Simulation summary

r2SCAN+U predicts that orthorhombic Cs$_{2}$TlNpCl$_{6}$ in Pmmn has a mean atomic volume of 39.5 A^3/atom. optB88-vdW gives cubic Mg$_{2}$GeSe$_{4}$ in Fd$\bar{3}$m a mean atomic volume of 24.2 A^3/atom.